crystal & space group & method & result \\
\hline
orthorhombic HCoS$_{2}$ & Cmcm, #63 & r2SCAN & unit cell volume 219.9 Å³; number of formula units Z 4 \\
tetragonal ordered Zr$_{0.5}$Ti$_{0.5}$CuSi$_{2}$ & P4mm, #99 & PET-OMAD-S (machine-learned potential) & unit cell volume (8 atoms) 113.7 Å³; volume per atom 14.21 Å³ \\
La2AsN & R-3m & r2SCAN+rVV10 & cell volume V (hexagonal axes) 280.8 Å³; number of formula units Z 3; volume per atom 23.40 Å³ \\
Y2AgGa & P4/mmm & r2SCAN & unit cell volume (4 atoms) 93.31 Å³ \\
rhombohedral ScSbTe$_{3}$ & R3m, #160 & HSE06+D3 & unit-cell volume (hexagonal axes, Z = 3) 434.1 Å³; volume per atom 28.94 Å³ \\
Li2VNbO6 & R3 & PET-OMAD-S (machine-learned potential) & volume of the unit cell (hexagonal axes) 297.9 Å³; number of formula units Z 3 \\
orthorhombic Cd$_{2}$ZnS$_{2}$Se & Imm2, #44 & PET-OMat-S (machine-learned potential) & conventional cell volume (Z = 2) 302.4 Å³; volume per atom 25.20 Å³ \\
hexagonal TaPI & P$\bar{6}$m2, #187 & PBE+D3(BJ) & conventional cell volume (Z = 4) 262.7 Å³ \\